We ran PBEsol on orthorhombic SnS [#62] (remark: doubtful: it relaxed to a cell whose proportions differ from the given one's by over 8%) and found that its conventional cell volume is 186.7 Å³, its number of formula units Z is 4 and its volume per atom is 23.34 Å³.
When strontium manganese fluoride (SrMn2F6) [#162] is calculated with r2SCAN+U, the cell volume V is 137.5 Å³ and the number of atoms in the cell is 9.
When Mg3ZnSTe3 [#160] is calculated with PET-OMAD-S (machine-learned potential), the volume of the conventional unit cell (hexagonal axes) is 697.2 Å³ and the number of formula units Z is 3.
When Mg14BeAl [P4/mmm] is calculated with r2SCAN, the conventional cell volume is 338.6 Å³, the number of formula units Z is 1 and the volume per atom is 21.16 Å³.